Calculated properties

We ran r2SCAN+U+rVV10 shifted to the HSE06 gap on RbSn2VF8 [P-1] and found that its index of refraction at 55° to the a-axis for a wavelength of 589 nm is 1.66, its refractive index at 589 nm for light polarized at 28° to b is 1.69 and its n (λ = 589 nm, E at 34° to c) is 1.73.
When Ag5BiSe4 [Immm] is calculated with r2SCAN shifted to the HSE06 gap, the n (E ∥ a, λ = 589 nm) is 4.42, the refractive index at 589 nm for light polarized along b is 4.27 and the refractive index n in the crystallographic c direction at λ = 589 nm is 4.11.
When KCu2VBr8 [P-1, triclinic] is calculated with r2SCAN+rVV10 shifted to the HSE06 gap, the refractive index at 589 nm for light polarized at 9° to b is 1.47, the index of refraction at 19° to the a-axis for a wavelength of 589 nm is 2.14 and the n (λ = 589 nm, E at 30° to c) is 2.19.
We ran r2SCAN shifted to the HSE06 gap+SOC on NaSr2BiO [P4/mmm, tetragonal] and found that its index of refraction at 589 nm for light polarized perpendicular to the c-axis is 3.08 and its refractive index n in the crystallographic c direction at λ = 589 nm is 2.89.
When RbPaO2S [P4mm, tetragonal] is calculated with r2SCAN shifted to the HSE06 gap+SOC, the index of refraction at 589 nm for light polarized perpendicular to the c-axis is 2.11 and the refractive index n in the crystallographic c direction at λ = 589 nm is 2.46.
We ran r2SCAN shifted to the HSE06 gap on Li3FeH7 [Cm, monoclinic] and found that its index of refraction at 589 nm for light polarized perpendicular to the ab-plane is 1.94, its refractive index at 589 nm for light polarized along b is 2.03 and its n (E ∥ a, λ = 589 nm) is 2.03.
When Ag2InGaTe4 [I-42m] is calculated with r2SCAN+rVV10 shifted to the HSE06 gap, the index of refraction at 589 nm for light polarized perpendicular to the c-axis is 2.94 and the refractive index n in the crystallographic c direction at λ = 589 nm is 3.64.
We ran r2SCAN+U shifted to the HSE06 gap on Rb2TlMn2F7 [I4/mmm] and found that its index of refraction at 589 nm for light polarized perpendicular to the c-axis is 1.61 and its refractive index n in the crystallographic c direction at λ = 589 nm is 1.60.
We ran r2SCAN shifted to the HSE06 gap on Ba4PtTi2O10 [Cmce] and found that its n (E ∥ a, λ = 589 nm) is 2.11, its refractive index at 589 nm for light polarized along b is 2.20 and its refractive index n in the crystallographic c direction at λ = 589 nm is 2.17.
We ran r2SCAN shifted to the HSE06 gap on Cs2CrPu3O12 [R-3m, rhombohedral] and found that its index of refraction at 589 nm for light polarized perpendicular to the c-axis is 2.99 and its refractive index n in the crystallographic c direction at λ = 589 nm is 2.90.
We ran r2SCAN shifted to the HSE06 gap on Sr2Ta2O7 [C2/m, monoclinic] and found that its refractive index at 589 nm normal to the bc plane is 1.77, its refractive index n in the crystallographic c direction at λ = 589 nm is 1.79 and its refractive index at 589 nm for light polarized along b is 1.82.
We ran r2SCAN+rVV10 shifted to the HSE06 gap on Sb2Se3 [P2_1/m, monoclinic] and found that its refractive index at 589 nm for light polarized along b is 4.91, its index of refraction at 5° to the a-axis for a wavelength of 589 nm is 3.79 and its refractive index at 589 nm approximately along c* is 5.21. As measured, Sb2Se3 (Pnma) has a refractive index of 5.132 (at 633 nm, crystalline state, ellipsometry).